DFT results

crystal; space group; functional; result
Ca₁₂Cu₅In; Immm; r2SCAN meta-GGA; maximum ρλ over the transport axes 40.0 ×10⁻¹⁶ Ω m²
LaAu₃Sn; Cmcm; r2SCAN meta-GGA; maximum ρλ over the transport axes 25.1 ×10⁻¹⁶ Ω m²
Ca2AuSi2; C2/m; r2SCAN meta-GGA; maximum ρλ over the transport axes 68.1 ×10⁻¹⁶ Ω m²
ordered Ta₂.₅Nb₂.₅W; C2/m; r2SCAN meta-GGA; maximum ρλ over the transport axes 9.18 ×10⁻¹⁶ Ω m²
ScRu₂Ga₂; P4/mbm; r2SCAN meta-GGA; maximum ρλ over the transport axes 22.4 ×10⁻¹⁶ Ω m²
Sc₆MgIr₅; Immm; r2SCAN meta-GGA; maximum ρλ over the transport axes 29.4 ×10⁻¹⁶ Ω m²
Y₂CoP; Amm2; r2SCAN meta-GGA; maximum ρλ over the transport axes 36.6 ×10⁻¹⁶ Ω m²
CrAlGe; Fdd2; r2SCAN meta-GGA; maximum ρλ over the transport axes 27.2 ×10⁻¹⁶ Ω m²
Zr₅Sn₃N; P6₃/mcm; r2SCAN meta-GGA; maximum ρλ over the transport axes 33.5 ×10⁻¹⁶ Ω m²
Zr₄PdPt; Cmmm; r2SCAN meta-GGA; maximum ρλ over the transport axes 17.8 ×10⁻¹⁶ Ω m²
Cs₂MgU₃O₁₂; R3̄m; r2SCAN meta-GGA; "maximum ρλ over the transport axes 72.8 ×10⁻¹⁶ Ω m²; spin polarization of the current -5 %"
TaV2W2; R-3m; r2SCAN meta-GGA; maximum ρλ over the transport axes 7.75 ×10⁻¹⁶ Ω m²
Sc₂Ni₉Sn; P4/mmm; r2SCAN meta-GGA; "maximum ρλ over the transport axes 25.3 ×10⁻¹⁶ Ω m²; spin polarization of the current 5 %"
MgBi2; C2/m; r²SCAN+rVV10; maximum ρλ over the transport axes 42.4 ×10⁻¹⁶ Ω m²
Ta₄C₂PS; P6̄m2; r2SCAN meta-GGA; maximum ρλ over the transport axes 26.7 ×10⁻¹⁶ Ω m²
LaAu₂Zn₅; Immm; r2SCAN meta-GGA; maximum ρλ over the transport axes 17.6 ×10⁻¹⁶ Ω m²
MgRhAl₅; P4/mmm; r2SCAN meta-GGA; maximum ρλ over the transport axes 15.3 ×10⁻¹⁶ Ω m²
MgAu₄Zn₂; I4/mmm; r2SCAN meta-GGA; maximum ρλ over the transport axes 14.4 ×10⁻¹⁶ Ω m²
Hf₄Nb₂C₃P₃; C2/c; r2SCAN meta-GGA; maximum ρλ over the transport axes 47.5 ×10⁻¹⁶ Ω m²
Hf2Co2Ir2ZnAl; P-4m2; r2SCAN meta-GGA; maximum ρλ over the transport axes 20.4 ×10⁻¹⁶ Ω m²
La₅Pt₅Au₂; C2/m; r2SCAN meta-GGA; maximum ρλ over the transport axes 34.2 ×10⁻¹⁶ Ω m²
LaPt₃; R3̄m; r2SCAN meta-GGA; maximum ρλ over the transport axes 28.7 ×10⁻¹⁶ Ω m²
SrAg2ZnGa; Imm2; r2SCAN meta-GGA; maximum ρλ over the transport axes 23.5 ×10⁻¹⁶ Ω m²
La₃Mg₇Pd₄; C2/m; r2SCAN meta-GGA; maximum ρλ over the transport axes 34.0 ×10⁻¹⁶ Ω m²